Computed values

According to r2SCAN meta-GGA, CuLaMg11 [C2/m] has a plasma energy ħω_p of 3.90 eV, an rms Fermi velocity ⟨v_F²⟩^(1/2) of 5.79 ×10⁵ m/s, a ρ·λ of 20.4 ×10⁻¹⁶ Ω m², a minimum unscreened plasma frequency of 3.21 eV, a Drude plasma energy (maximum over directions) of 4.92 eV and a product of resistivity and electron mean free path along the most favourable axis of 13.7 ×10⁻¹⁶ Ω m². At the r2SCAN meta-GGA level, SrCaZnP2 [Cmc21] shows a per-axis rms displacement of Sr atoms from equilibrium at 298 K of 0.104 Å, a per-axis rms displacement of Ca atoms from equilibrium at 298 K of 0.093 Å, a per-axis rms displacement of Zn atoms from equilibrium at 298 K of 0.101 Å and a per-axis rms displacement of P atoms from equilibrium at 298 K of 0.089 Å. At the r2SCAN+SOC level, electron transport in BaCu2SiTe4 [I222] (remark: The undoped crystal's own electrons and holes change the coefficient by 10 μV/K or more up to 10¹⁸ per cm³ at 300 K, up to 10¹⁹ at 600 K and up to 10¹⁹ at 900 K, and the second set's often at heavier doping and lower temperature too. Those values hang on the gap, and on giving electrons and holes the same relaxation time. r2SCAN usually makes a gap too narrow. HSE06 gives these bands a gap of 0.59 eV) shows a maximum S²σ/τ at 300 K of 2.3 ×10¹⁰ W/(m K² s), a maximum S²σ/τ at 600 K of 6.2 ×10¹⁰ W/(m K² s) and a maximum S²σ/τ at 900 K of 11 ×10¹⁰ W/(m K² s). At the r2SCAN meta-GGA level, Ti5Sn2H8 [Cmmm] shows a magnetization M of 0.00 Bohr magnetons per atom. According to HSE06 hybrid DFT, Sn3P4 [P-43m] (+0.8% biaxial strain in the (111) plane) has a cell parameter a of 5.617 Å, a volumetric mass density of 4.498 g/cm3, a mean nearest-neighbour distance of 2.537 Å, a smallest first-neighbour distance of tin of 2.535 Å, a distance from Sn to its farthest first-shell neighbor of 2.547 Å and a perpendicular strain ε_⊥ along the (111) normal of -0.286 %. According to r2SCAN meta-GGA, a neutral Sn vacancy (site 2 of 2) in a sheet of SnGeSe2 (32-atom cell, from the pure elements) (remark: doubtful: it includes the strain energy of another functional's geometry) has a formation energy E_f of 1.30 eV. At the r2SCAN meta-GGA level, BaCa3Ni [Pm-3m] shows a L* of 75, a color coordinate a* of 7, a b* (CIELAB color) of -7 and a chroma (C*_ab) of 10. According to r2SCAN meta-GGA, Au4Si4Y3 [Immm] has an imaginary part of the interband dielectric function at 3 eV of 12 and an imaginary part of the interband dielectric function at 5 eV of 10. According to r2SCAN meta-GGA, La2Ni3CuGa4 [P-4m2] has a mean Bader basin volume V_Bader of La of 21.2 Å³, a mean Bader basin volume V_Bader of Ni of 16.6 Å³, a mean Bader basin volume V_Bader of Cu of 15.6 Å³ and a mean Bader basin volume V_Bader of Ga of 17.0 Å³. According to DD-RSH-CAM with spin-orbit coupling, Ge2S2Te [Cc] has a theoretical band-gap energy of 2.23 eV. According to r2SCAN meta-GGA, Ca3Rh3Si2 [Pnma] has a plasma energy ħω_p of 2.61 eV, an rms Fermi velocity ⟨v_F²⟩^(1/2) of 3.37 ×10⁵ m/s, a ρ·λ of 26.6 ×10⁻¹⁶ Ω m², a minimum unscreened plasma frequency of 1.73 eV, a Drude plasma energy (maximum over directions) of 3.71 eV and a product of resistivity and electron mean free path along the most favourable axis of 14.8 ×10⁻¹⁶ Ω m². At the r2SCAN meta-GGA level, AuSr2Zn [P21/m] shows a L* of 82, a color coordinate a* of 5, a b* (CIELAB color) of 10 and a chroma (C*_ab) of 11. At the r2SCAN+U level, KNaPuBr6 [P-31c] shows an E_f of -1.75 eV per atom. At the r2SCAN meta-GGA level, Sb4TaV [Cm] shows a bulk modulus of 89.8 GPa. At the r2SCAN meta-GGA level, Ir2RhW [Ama2] shows a reflectivity at 450 nm of 61 %, a reflectivity at 550 nm of 61 %, a reflectivity at 633 nm of 58 % and a reflectivity at 650 nm of 58 %. According to r2SCAN meta-GGA, B4Ho [P4/mbm] has a mean atomic volume of 10.0 Å³ per atom. At the v2-sregTM level, CGe3Si2 [Imm2] shows a theoretical band-gap energy of 0.00 eV. According to r2SCAN meta-GGA, Al5N2PSb2 [Imm2] has a volumetric mass density of 4.229 g/cm3, a mean nearest-neighbour distance of 2.141 Å, a cell parameter a of 3.293 Å, a lattice constant b of 20.73 Å, a c-axis length of 5.031 Å and an average distance between Sb and its 4 nearest neighbours of 2.749 Å. According to r2SCAN+rVV10, K2Zn2CrSe4 [C2/m] has an electric field gradient V_zz at K of 0.82 ×10²¹ V/m², a quadrupole asymmetry parameter for potassium of 0.65, a magnitude of C_Q(K) of 1.20 MHz, a K NQR frequency ν_NQR (highest line) of 0.639 MHz, an electric field gradient V_zz at Zn of 2.66 ×10²¹ V/m² and a quadrupole asymmetry parameter for zinc of 0.89. At the r2SCAN+rVV10 with HSE06 band edges level, the tungsten disilicide (110)–1L-WS2 interface (remark: this method failed a lab check: a barrier's change between two contacts, against spectra) shows a Schottky barrier Φ_n of 0.525 eV and a Schottky barrier Φ_p of 1.541 eV. According to MACE-MPA-0 (machine-learned potential), La2PtRh3 [R-3m] (remark: without LO-TO splitting) has a highest phonon wavenumber at q = 0 (without LO–TO splitting) of 208 cm-1. According to r2SCAN with HSE06 band edges, a vacancy on the Si sublattice in AsMgPSi [I212121] (in the growth regime where the defect forms most readily) (remark: further charges may be stable) has a defect formation energy with E_F halfway between the VBM and CBM of 2.54 eV. At the r2SCAN meta-GGA level, AgCuSc2 [P4/mmm] shows a magnitude of C_Q(Cu) of 4.00 MHz, a Cu NQR frequency ν_NQR (highest line) of 2.00 MHz, an electric field gradient V_zz at Ag of -2.08 ×10²¹ V/m² and a quadrupole asymmetry parameter for silver of 0.00. According to r2SCAN meta-GGA, CuInMgPd [F-43m] has a wavelength at the reflectance minimum of 550 nm and a reflectance R(λ_dip) of 23 %.